Computed values

Formula & Method & Remark & Vibrational entropy at 300 K [k_B per atom] & Zero-point energy [meV/atom] \\
\hline
Co₀.₇₅Nb₀.₁Si₀.₁₅ glass & r²SCAN & a learned potential made the glass; some cells are partly ordered & 3.46 & 38.9 \\